First-principles data

Within r2SCAN meta-GGA, PbYAgS3 (C2/m) is found to have a mh* (∥ b) of 0.39 m_0, an effective mass of holes in the c direction of 0.81 m_0 and a hole effective mass along a* of 42 m_0. Within r2SCAN+rVV10, C7H8Br2Pd (Pnma) is found to have a mh* (∥ b) of 1.1 m_0 and an a-axis hole mass mh,a of 18 m_0. GaRhMoO6 (P4_2nm) was studied in r2SCAN meta-GGA, where its ab-plane hole mass equals 2.4 m_0. Within r2SCAN+rVV10, CsRb3Se2 (Pmc21) is found to have an a-axis hole mass mh,a of 1.6 m_0, an effective mass of holes in the c direction of 3.9 m_0 and a mh* (∥ b) of 5.0 m_0. CsTa3O6(SeO3)2 (P-3m1) was studied in r2SCAN meta-GGA, where its ab-plane hole mass equals 1.9 m_0. Within r2SCAN+U, CrPaGe2O8 (I-4m2) is found to have an ab-plane hole mass of 3.5 m_0 and an effective mass of holes in the c direction of 4.1 m_0. La3CuO2S3 (Pnma) was studied in r2SCAN meta-GGA, where its a-axis hole mass mh,a equals 0.33 m_0, its mh* (∥ b) equals 2.4 m_0 and its effective mass of holes in the c direction equals 3.0 m_0. SrThAs2 (R-3m) was studied in r2SCAN+rVV10, where its ab-plane hole mass equals 0.47 m_0 and its effective mass of holes in the c direction equals 0.81 m_0. Within r2SCAN+rVV10, CH5FO4PSc (P212121) is found to have an effective mass of holes in the c direction of 3.5 m_0, an a-axis hole mass mh,a of 7.2 m_0 and a mh* (∥ b) of 7.3 m_0. Na3MoO4F (Pnma) was studied in r2SCAN meta-GGA, where its a-axis hole mass mh,a equals 1.9 m_0 and its effective mass of holes in the c direction equals 45 m_0. Sr2Mg3H10 (C2/m) was studied in r2SCAN meta-GGA, where its m* of holes at 2° from the c-axis equals 0.78 m_0, its mh* (∥ b) equals 1.4 m_0 and its effective hole mass along a direction tilted 2° from the normal to the b–c plane equals 3.0 m_0. Within r2SCAN+rVV10, C21H14N2O3 (P2_1) is found to have a mh* (∥ b) of 9.9 m_0.